We ran PBEsol on SrPtPdZn (space group R3m) and found that its frequency of the lowest Γ-point optical mode (negative values denote imaginary frequencies) is 74.78 cm-1.
We ran r2SCAN on SrYF5 (space group P4/mmm) and found that its average net Bader charge per Sr atom is 1.75 e, its average net Bader charge per Y atom is 2.42 e and its average net Bader charge per F atom is -0.83 e.
When cobalt incorporated on the bismuth sublattice (Co_{Bi}) in BaBi2O6 (space group P-31m) is calculated with r²SCAN with HSE06 band edges (remark: further charges may be stable), the trap level Et − Ev (+/0) is 1.16 eV, the trap depth Ec − Et (+/0) is 1.65 eV, the trap level Et − Ev (0/-) is 2.14 eV and the trap depth Ec − Et (0/-) is 0.68 eV.
We ran HSE06 + spin-orbit coupling on the interface of AlAs0.1875Sb0.8125 with InAs, pseudomorphic on InAs(001) and found that its CBO (InAs − AlAs0.1875Sb0.8125) is -1.288 eV, its VBO (AlAs0.1875Sb0.8125 − InAs) is 0.116 eV, its calculated energy gap of AlAs0.1875Sb0.8125 is 1.472 eV and its calculated energy gap of InAs is 0.300 eV.